DFT results

[r2SCAN+rVV10] KAgPuTeSe2 (P21/m): band centre from the Fermi level (filled shells, Se 4p) = -2.31 eV
[r2SCAN+rVV10] As1 Sb2 Se1 Sn4 (No. 42): band centre from the Fermi level (filled shells, Sb 5p) = -3.24 eV, electrons per atom (filled shells, As 4s) = 1.7, band centre from the Fermi level (filled shells, As 4s) = -10.75 eV, electrons per atom (filled shells, As 4p) = 3.6, band centre from the Fermi level (filled shells, As 4p) = -2.96 eV, electrons per atom (filled shells, Se 4p) = 4.5
[r2SCAN+rVV10] La4AsTeSe2 (P2/m): band centre from the Fermi level (filled shells, As 4p) = -2.67 eV, electrons per atom (filled shells, Te 5s) = 1.5, band centre from the Fermi level (filled shells, Te 5s) = -12.18 eV, electrons per atom (filled shells, Te 5p) = 4.3, band centre from the Fermi level (filled shells, Te 5p) = -3.90 eV, electrons per atom (filled shells, Se 4p) = 4.5
[r2SCAN+rVV10] La8 P1 Sb3 Te4 (No. 166): band centre from the Fermi level (filled shells, Sb 5p) = -2.40 eV, electrons per atom (filled shells, P 3p) = 3.8, band centre from the Fermi level (filled shells, P 3p) = -2.69 eV, electrons per atom (filled shells, Te 5s) = 1.6, band centre from the Fermi level (filled shells, Te 5s) = -11.98 eV, electrons per atom (filled shells, Te 5p) = 4.4
[r2SCAN] As3 P1 Se4 Y8 (No. 166): band centre from the Fermi level (filled shells, P 3p) = -3.49 eV, electrons per atom (filled shells, Se 4p) = 4.7, band centre from the Fermi level (filled shells, Se 4p) = -4.83 eV
[r2SCAN] BaHf2CuAs4 (Cmcm): band centre from the Fermi level (filled shells, As 4s) = -10.68 eV, electrons per atom (filled shells, As 4p) = 4.1, band centre from the Fermi level (filled shells, As 4p) = -2.60 eV
[r2SCAN+rVV10] La6 Pt1 S3 Se2 (No. 12): band centre from the Fermi level (filled shells, Se 4p) = -4.24 eV, electrons per atom (filled shells, S 3p) = 4.5, band centre from the Fermi level (filled shells, S 3p) = -4.57 eV
[r2SCAN+rVV10] Eu2Cd2As3 (C2/m): band centre from the Fermi level (filled shells, As 4s) = -11.36 eV, electrons per atom (filled shells, As 4p) = 4.0, band centre from the Fermi level (filled shells, As 4p) = -3.16 eV
[r2SCAN] Ag1 As2 Y1 (No. 62): band centre from the Fermi level (filled shells, As 4p) = -2.94 eV
[r2SCAN] Ag2 Al1 Ba1 S4 (No. 23): band centre from the Fermi level (filled shells, S 3p) = -2.51 eV
[r2SCAN+rVV10] Cd1 In4 S1 Sb4 (No. 160): band centre from the Fermi level (filled shells, Sb 5s) = -9.45 eV, electrons per atom (filled shells, Sb 5p) = 3.6, band centre from the Fermi level (filled shells, Sb 5p) = -2.61 eV, electrons per atom (filled shells, S 3p) = 5.0, band centre from the Fermi level (filled shells, S 3p) = -3.50 eV
[r2SCAN+rVV10] Pd1 S4 Se2 Ta2 (No. 12): band centre from the Fermi level (filled shells, S 3p) = -3.47 eV
[r2SCAN+rVV10] Ba2CaLaS4 (P2/m): band centre from the Fermi level (filled shells, S 3p) = -4.05 eV
[r2SCAN+rVV10] Ag3 Br12 Pa1 Rb2 (No. 166): band centre from the Fermi level (filled shells, Pa 5f) = -2.13 eV, electrons per atom (filled shells, Br 4p) = 5.4, band centre from the Fermi level (filled shells, Br 4p) = -2.41 eV
[r2SCAN+rVV10] Rb2 S1 Te2 Tl2 (No. 12): band centre from the Fermi level (filled shells, Te 5s) = -10.77 eV, electrons per atom (filled shells, Te 5p) = 4.6, band centre from the Fermi level (filled shells, Te 5p) = -2.00 eV, electrons per atom (filled shells, S 3p) = 4.9, band centre from the Fermi level (filled shells, S 3p) = -2.21 eV
[r2SCAN] As3 Cu1 Hf2 (No. 115): band centre from the Fermi level (filled shells, As 4p) = -3.13 eV
[r2SCAN] Ce3 Ni1 S6 (No. 36): band centre from the Fermi level (filled shells, S 3p) = -2.78 eV
[r2SCAN+rVV10] EuCd2Sb2 (P-3m1): band centre from the Fermi level (filled shells, Sb 5s) = -10.04 eV, electrons per atom (filled shells, Sb 5p) = 4.3, band centre from the Fermi level (filled shells, Sb 5p) = -3.01 eV
[r2SCAN] UGeTe (I4/mmm): band centre from the Fermi level (filled shells, Ge 4p) = -2.11 eV, electrons per atom (filled shells, Te 5s) = 1.6, band centre from the Fermi level (filled shells, Te 5s) = -11.19 eV, electrons per atom (filled shells, Te 5p) = 4.1, band centre from the Fermi level (filled shells, Te 5p) = -2.88 eV
[r2SCAN+U+rVV10] Br8 Mn1 Na1 Pb2 (No. 10): band centre from the Fermi level (filled shells, Br 4p) = -1.76 eV
[r2SCAN+rVV10] Ag4 Sb3 Te8 (No. 12): band centre from the Fermi level (filled shells, Te 5s) = -11.24 eV, electrons per atom (filled shells, Te 5p) = 4.4, band centre from the Fermi level (filled shells, Te 5p) = -2.77 eV
[r2SCAN+rVV10] As2 Sb4 Se3 (No. 12): band centre from the Fermi level (filled shells, As 4p) = -3.04 eV, electrons per atom (filled shells, Se 4p) = 4.4, band centre from the Fermi level (filled shells, Se 4p) = -3.42 eV
[r2SCAN+rVV10] Bi1 La3 Te2 (No. 164): band centre from the Fermi level (filled shells, Bi 6p) = -2.35 eV, electrons per atom (filled shells, Te 5s) = 1.6, band centre from the Fermi level (filled shells, Te 5s) = -12.23 eV, electrons per atom (filled shells, Te 5p) = 4.4, band centre from the Fermi level (filled shells, Te 5p) = -4.01 eV
[r2SCAN+rVV10] Bi2 In1 Zr2 (No. 127): band centre from the Fermi level (filled shells, Bi 6s) = -11.27 eV, electrons per atom (filled shells, Bi 6p) = 3.4, band centre from the Fermi level (filled shells, Bi 6p) = -2.95 eV
[r2SCAN+rVV10] Sn2 Te3 (No. 62): band centre from the Fermi level (filled shells, Te 5p) = -2.72 eV